Calculated properties

We ran GGA-PBEsol on Cd5SSe4 in R3m (remark: without LO-TO splitting) and found that its highest-frequency Γ mode without LO–TO splitting is 273 cm⁻¹.
When CdZnTe2 in Pmm2 ((001) in-plane biaxial strain of -2%) is calculated with GGA-PBEsol (remark: without LO-TO splitting), the highest-frequency Γ mode without LO–TO splitting is 195 cm⁻¹.
When NaPdZr2F11 in C2/m is calculated with r2SCAN meta-GGA (remark: has imaginary modes; without LO-TO splitting), the highest-frequency Γ mode without LO–TO splitting is 620 cm⁻¹.
We ran rVV10 on TaWSe2Te2 in P3m1 ((0001) in-plane biaxial strain of +1%) (remark: without LO-TO splitting) and found that its highest-frequency Γ mode without LO–TO splitting is 251 cm⁻¹.
When NbPtSi in P4/nmm is calculated with GGA-PBEsol (remark: without LO-TO splitting), the highest-frequency Γ mode without LO–TO splitting is 437 cm⁻¹.
We ran r²SCAN+U on CaNi2F6 in P-31m (remark: without LO-TO splitting) and found that its highest-frequency Γ mode without LO–TO splitting is 473 cm⁻¹.
We ran GGA-PBEsol on Mn2Li3Au3 in Pmmm (remark: not the ground state; without LO-TO splitting) and found that its highest-frequency Γ mode without LO–TO splitting is 415 cm⁻¹.
When Sr2SiSe2S2 in P21/m is calculated with r²SCAN+rVV10 (remark: without LO-TO splitting), the highest-frequency Γ mode without LO–TO splitting is 525 cm⁻¹.
We ran r²SCAN+U on Al2WO6 in P42/mnm (remark: without LO-TO splitting) and found that its highest-frequency Γ mode without LO–TO splitting is 906 cm⁻¹.
We ran MACE-MPA-0 (machine-learned potential) on Ni3Pb4 in C2/m (remark: without LO-TO splitting) and found that its highest-frequency Γ mode without LO–TO splitting is 168 cm⁻¹.
We ran GGA-PBEsol on Fe8Co2GaSn in I4/mmm (remark: without LO-TO splitting) and found that its highest-frequency Γ mode without LO–TO splitting is 291 cm⁻¹.
We ran r²SCAN+rVV10 on SnO2Se2Cl8 in C2/c (remark: without LO-TO splitting) and found that its highest-frequency Γ mode without LO–TO splitting is 814 cm⁻¹.